When Y3PdAg2In3 [P-62m] is calculated with r2SCAN (remark: metallic, and in good metals electrons carry most of the heat), the bulk over shear modulus is 2.10, the longitudinal sound speed is 4.25 km/s, the transverse sound speed is 2.29 km/s, the mean sound speed is 2.56 km/s, the Debye temperature is 269 K and the minimum lattice thermal conductivity is 0.61 W/(m K).
When ZnIn4P4Se [R3m] ((0001) in-plane biaxial strain of +1.6%) is calculated with PBEsol, the electron effective mass is 0.04 electron masses.
We ran r2SCAN+rVV10 on Y4BiAs2Se [P2/m] and found that its mean Bader basin volume (Y) is 16.1 Å³, its mean Bader basin volume (Bi) is 40.6 Å³, its mean Bader basin volume (As) is 34.1 Å³ and its mean Bader basin volume (Se) is 33.9 Å³.
We ran r2SCAN on YAu2Ga3 [C2/m] and found that its width of hyperbolic range is 0.00 eV and its mean interband ε2 from 800 to 2500 nm is 39.
When the neutral Hf vacancy in Hf5Si4 [P41212] (4a position, fractional coordinates 0.17, 0.17, 0, hafnium-rich environment) is calculated with r2SCAN, the formation energy is 3.1 eV.
When AgNi2Te3 [P-3m1] is calculated with r2SCAN, the permittivity at 633 nm (ε1) is -3.0 and the permittivity at 633 nm (ε2) is 23.
When GdTi6Sn4 [R-3m] is calculated with r2SCAN, the shear modulus is 55.9 GPa, the Young's modulus is 142 GPa, the Poisson ratio is 0.27, the density is 6.82 g/cm³, the hydrostatic bulk modulus is 100 GPa and the universal anisotropy index is 0.73.
When the interface between W3Ir and amorphous HfSiO4 is calculated with r2SCAN (remark: a learned potential made the glass; this method failed a lab check: effective work function on HfO₂), the effective work function is 4.452 eV.